Calculated properties

Formula & Space group & System & Theory & Remark & Surface electron affinity [eV] & experiment \\
\hline
Ir1 Si1 Te1(010) & P2$_{1}$/c, monoclinic & 9.4 Å thick & HSEsol & - & 4.79 & - \\
Ba1 O3(011) & Aea2, orthorhombic & a half layer of O termination above a half layer of Ba and O, from the bulk band edges & r²SCAN & - & 1.16 & - \\
LaTmO3 & Pnma & (100) surface, ending in 2 O over LaO, from the bulk band edges & HSE06 & 4f levels left out & 0.11 & - \\
C5H9CdClN2S3 (010) & P-1, no. 2 & terminated by S over C, H, H and H, from the bulk band edges & HSE06 & - & 2.42 & - \\
Cd1 N2 Si1(110) & I$\bar{4}$2d, tetragonal & 16.9 Å thick & r²SCAN & - & 3.87 & - \\
Cd2 S1 Te1(110) & I$\bar{4}$2d, tetragonal & Cd termination above TeS, from the bulk band edges & r2SCAN+rVV10 & - & 4.60 & - \\
As1 Ga4 P3(100) & P$\bar{4}$3m, cubic & a half layer of AsP termination above 2 Ga, from the bulk band edges & r²SCAN & - & 3.90 & - \\
Hf1 O12 S3 Zn1(11$\bar{2}$0) & R3c, rhombohedral & 4 O termination above S and S, from the bulk band edges & HSE06 & - & 4.14 & - \\
Cd2 S3 Te1 Zn2(11$\bar{2}$0) & R3m, rhombohedral & 4.0 Å thick & GAM & - & 3.41 & - \\
clinocervantite (SbO$_{2}$) & - & (100)-oriented surface, a half layer of Sb termination above O, from the bulk band edges & r²SCAN & - & 3.30 & - \\
NaYGeO4 & Pnma & (010) surface, ending in half a plane of Na over O, from the bulk band edges & r²SCAN & - & 2.02 & - \\
Cu2TiS3 & C2/m & (20-1) surface, ending in S over S and Ti, from the bulk band edges & r²SCAN & - & 5.01 & - \\
Cu3 O4 P1(0001) & P$\bar{3}$m1, trigonal & 3 O termination above 3 Cu, from the bulk band edges & r²SCAN & - & 4.19 & - \\
Cd1 S1(11$\bar{2}$0) & R3m, rhombohedral & 6.2 Å thick & GGA-PBEsol & - & 4.09 & Cd1 S1 (P63mc): surface electron affinity = 4.5 eV \\
ilmenite-type MnSnO$_{3}$(10$\bar{1}$4) & - & O termination above 2 O, from the bulk band edges & r2SCAN+U & - & 4.73 & - \\
Cd2 Pb2 S3 Te1(010) & Cm, monoclinic & 4.1 Å thick & HSE06 & - & 2.60 & - \\
Cd1 Mg1 Te2(010) & Pmc2$_{1}$, orthorhombic & CdTe termination above MgTe, from the bulk band edges & HSE06 & - & 3.76 & - \\
F3 N1 Sr3(210) & Pm$\bar{3}$m, cubic & Sr$_{2}$NF termination above SrF$_{2}$, from the bulk band edges & HSE06 & - & 0.42 & - \\
Ti3O5 & P2/c & (100) surface, ending in half a plane of O over O and Ti, from the bulk band edges & r2SCAN+U & - & 3.59 & - \\
Cu1 F6 Zr1(010) & P$\bar{1}$, triclinic & F termination above 2 F, from the bulk band edges & HSE06 & - & 5.31 & - \\
La2O2Te & I4/mmm & (101) surface, ending in half a plane of Te over O, from the bulk band edges & r²SCAN & - & 2.68 & - \\
Cd2 Mg2 Se3 Te1(101) & C2, monoclinic & Mg termination above Cd$_{2}$TeSe$_{3}$, from the bulk band edges & r2SCAN+rVV10 & - & 4.17 & - \\
C$_{8}$H$_{6}$Br$_{2}$CdN$_{4}$(001) & Cmcm, orthorhombic & Br termination above CdC$_{8}$N$_{4}$H$_{6}$, from the bulk band edges & r2SCAN+rVV10 & - & 5.16 & - \\
As3 Cd2 P1 Si2(101) & C2, monoclinic & As termination above Cd$_{2}$Si$_{2}$AsP, from the bulk band edges & r²SCAN & - & 3.96 & - \\
Ca5 Ge3 O11(010) & P$\bar{1}$, triclinic & 2 O (out of GeO$_{2}$) termination above Ca, Ge (out of GeO$_{2}$) and O, from the bulk band edges & r²SCAN & - & 1.79 & - \\
As1 Cd1 P1 Pb1(010) & Cc, monoclinic & 4.3 Å thick & GGA-PBEsol & - & 4.37 & - \\
Cu1 Ga1 Se1 Te1(101) & I2$_{1}$2$_{1}$2$_{1}$, orthorhombic & Cu termination above Se, from the bulk band edges & HSE06 & - & 4.08 & - \\
K2Te & Fm-3m & (110) surface, ending in K2Te over K2Te, from the bulk band edges & HSE06 & - & 1.73 & - \\
Sn1 Te4 Zr1(110) & Imma, orthorhombic & 11.2 Å thick & HSE06 & doubtful: this k-mesh is coarse for a metal & 5.22 & - \\
As3 Cd2 Ge2 P1(100) & C2, monoclinic & a half layer of As termination above CdGe, from the bulk band edges & r2SCAN+rVV10 & - & 4.69 & - \\
Ba3 O6 Y2(103) & I4/mmm, tetragonal & Ba termination above 2 O, from the bulk band edges & HSE06 & - & -0.22 & - \\
alpha-MnC2O4·2H2O & - & (2 0 -1)-oriented surface, terminated by 2 H over O and MnC2O4, from the bulk band edges & r2SCAN+U+rVV10 & - & 2.04 & - \\